Calculated properties

Compound; Symmetry; Case; Method; Formation energy [eV/atom]
WReSe4; -; ultrathin sheet; PET-OMat-S (machine-learned potential); -0.4
NbRuSi; P-62m; -; r²SCAN; -0.7